DFT results

Task: estimate the Boltzmann equation in r2SCAN result for Gd2Si2O7 (C2/m) (temperature: 300) (remark: without scattering by spins).
Answer: average κL (r2SCAN, 300 K) 6.2 W/m·K, lattice thermal conductivity along the least conductive direction at 300 K (BTE, r2SCAN) 4.20 W/m·K and ratio of largest to smallest principal lattice thermal conductivity at 300 K from the phonon Boltzmann equation at the r²SCAN level 2.00

Task: estimate the Boltzmann equation in r2SCAN result for CoZn2O3 (Imm2) (temperature: 300) (remark: without scattering by spins).
Answer: average κL (r2SCAN, 300 K) 47.8 W/m·K, lattice thermal conductivity along the least conductive direction at 300 K (BTE, r2SCAN) 46.36 W/m·K and ratio of largest to smallest principal lattice thermal conductivity at 300 K from the phonon Boltzmann equation at the r²SCAN level 1.08

Task: estimate the Boltzmann equation in r2SCAN result for Mn2GaGe2N5 (C222) (temperature: 300) (remark: without scattering by spins).
Answer: average κL (r2SCAN, 300 K) 43.8 W/m·K, lattice thermal conductivity along the least conductive direction at 300 K (BTE, r2SCAN) 40.33 W/m·K and ratio of largest to smallest principal lattice thermal conductivity at 300 K from the phonon Boltzmann equation at the r²SCAN level 1.14